* Y3Rh2Si3 (space group Cmcm), dilute Fe solute: r²SCAN (remark: it replaces Rh; with a chemical potential of -1.49 eV for the replaced atom) heat of solution from its element 0.18 eV
* B2 ruthenium aluminide, dilute-limit Cu incorporation: r²SCAN (remark: it replaces Ru; with a chemical potential of -0.44 eV for the replaced atom) heat of solution from its element -0.23 eV
* D022 titanium trialuminide, dilute-limit Zn incorporation: r²SCAN (remark: it replaces Al; with a chemical potential of -0.31 eV for the replaced atom) heat of solution from its element 0.22 eV
* hexagonal BaIr₂Al₉ (space group P6/mmm), dilute-limit Si incorporation: r²SCAN (remark: it replaces Al; with a chemical potential of -0.39 eV for the replaced atom) heat of solution from its element 0.18 eV
* face-centered cubic silver, dilute-limit In incorporation: r²SCAN (remark: it replaces Ag) heat of solution from its element -0.24 eV, heat of solution at saturation 0.01 eV, change of volume 4.2 Å³ per solute atom, strongest binding with a neighbouring vacancy 0.09 eV
* C40 TaSi2 (space group P6222), dilute Rh solute: r²SCAN (remark: it replaces Ta; with a chemical potential of -1.38 eV for the replaced atom) heat of solution from its element -0.33 eV
* tetragonal indium (space group I4/mmm), dilute-limit Hf incorporation: r²SCAN (remark: it replaces In) heat of solution from its element 0.08 eV, heat of solution at saturation 0.96 eV, change of volume -17.1 Å³ per solute atom
* Co2N (space group Pnnm), dilute Al solute: r²SCAN (remark: it replaces Co; with a chemical potential of 0.0 eV for the replaced atom) heat of solution from its element -0.83 eV
* hexagonal divanadium nitride, dilute-limit S incorporation: r²SCAN (remark: it replaces N; with a chemical potential of -3.22 eV for the replaced atom) heat of solution from its element -0.01 eV
* tetragonal Ti₂CN (space group P4/mmm), dilute-limit Ag incorporation: r²SCAN (remark: it replaces Ti; with a chemical potential of -2.06 eV for the replaced atom) heat of solution from its element 4.96 eV
* LaNi2Al3 (space group Cmcm), dilute Zr solute: r²SCAN (remark: it replaces La; with a chemical potential of -0.64 eV for the replaced atom) heat of solution from its element 0.46 eV